trigonal PbGe7 (P3m1, #156) was studied in DFT (PBEsol), where its volume of the conventional unit cell equals 198.3 Å³ and its number of atoms in the cell equals 8.
tetragonal Mn2YBaO5 (P4/mmm, #123) was studied in r²SCAN+U, where its volume of the conventional unit cell equals 117.6 Å³, its number of formula units Z equals 1 and its volume per atom equals 13.07 Å³.
orthorhombic Y2TiO7 (Immm, #71) was studied in r²SCAN+rVV10, where its volume of the conventional unit cell equals 247.2 Å³, its number of formula units Z equals 2 and its volume per atom equals 12.36 Å³.
tetragonal Ir2HfMg (P4/mmm, #123) was studied in DFT (PBEsol), where its volume of the conventional unit cell equals 63.59 Å³ and its number of atoms in the cell equals 4.
Within hybrid DFT (HSE06), NaGeBO3 (P63) is found to have a volume of the conventional unit cell of 213.0 Å³, a number of atoms in the cell of 12 and a volume per atom of 17.75 Å³.
trigonal SnHfSe2Te2 (P-3m1, #164) was studied in HSE06+D3(BJ), where its volume of the conventional unit cell (6 atoms) equals 157.6 Å³.
cubic Bi4Au3Ce3 (I-43d, #220) was studied in r²SCAN+rVV10, where its volume of the conventional unit cell (Z = 4) equals 1081 Å³.
Within SevenNet-l3i5 (machine-learned potential), monoclinic SnK2Cs2GeF12 (C2, #5) is found to have a volume of the conventional unit cell (36 atoms) of 831.3 Å³.
monoclinic AlGa4Sc3As8 (Pm, #6) was studied in DFT (r2SCAN), where its volume of the conventional unit cell equals 401.0 Å³ and its number of atoms in the cell equals 16.
orthorhombic MgBr2·H2O (Pnma, #62) was studied in r²SCAN+rVV10, where its volume of the conventional unit cell equals 413.8 Å³, its number of formula units Z equals 4 and its volume per atom equals 17.24 Å³.
cubic BaFeO3 (Pm-3m) was studied in PET-OMat-S (machine-learned potential), where its volume of the conventional unit cell (Z = 1) equals 65.30 Å³.
Within r²SCAN+D3(BJ), trigonal ZnCd2Se3 (P3m1, #156) is found to have a volume of the conventional unit cell (6 atoms) of 157.2 Å³ and a volume per atom of 26.20 Å³.